Computed values

MoBi$_{23}$As$_{8}$Se$_{24}$ (No. 8) | r2SCAN+rVV10 | cell volume: 3267 Å³ | number of atoms in the cell: 112
PoSe$_{2}$ (No. 12) | optB88-vdW | cell volume (6 atoms): 175.2 Å³
Ti(CO3)2 (P21/c) | HSEsol | cell volume: 215.1 Å³ | number of formula units Z: 2
AlMn$_{2}$GdAs (No. 107) | SevenNet-0 (machine-learned potential) | cell volume: 167.5 Å³ | number of atoms in the cell: 10 | volume per atom: 16.75 Å³
SnCd4SeTe4 (R3m) | DFT-PBEsol | cell volume (hexagonal axes): 803.0 Å³ | number of formula units Z: 3
MgGe$_{4}$Se$_{5}$ (No. 12) | DFT-r2SCAN | cell volume: 442.4 Å³ | number of formula units Z: 2 | volume per atom: 22.12 Å³
full-Heusler GaZrCo$_{2}$ (No. 225) | DFT-PBEsol | cell volume: 213.5 Å³ | number of atoms in the cell: 16 | volume per atom: 13.35 Å³
TiCdSO$_{6}$ (No. 149) | DFT-HSE06 | cell volume: 97.06 Å³ | number of atoms in the cell: 9
Zn$_{2}$Au$_{2}$AgK (No. 65) | DFT-r2SCAN | cell volume (12 atoms): 247.2 Å³
Zn$_{4}$Cu$_{4}$Li (No. 139) | r2SCAN+SOC | cell volume (18 atoms): 224.9 Å³ | volume per atom: 12.50 Å³
AgCs$_{2}$Cl (No. 63) | DFT-r2SCAN | cell volume: 714.6 Å³ | number of atoms in the cell: 16
NbNO (No. 12) | DFT-PBE | cell volume (Z = 8): 329.3 Å³
V$_{2}$O$_{5}$ (No. 216) | r2SCAN+U | cell volume (Z = 8): 755.4 Å³ | volume per atom: 13.49 Å³
Sr2RhMnN (P4/mmm) | MACE-MPA-0 (machine-learned potential) | cell volume (Z = 1): 115.5 Å³
TaMo5 (Cmmm) | EAM (force field) | cell volume: 191.3 Å³ | number of atoms in the cell: 12
Pb$_{2}$BaBr$_{3}$I$_{3}$ (No. 174) | DFT-r2SCAN | cell volume: 308.6 Å³ | number of formula units Z: 1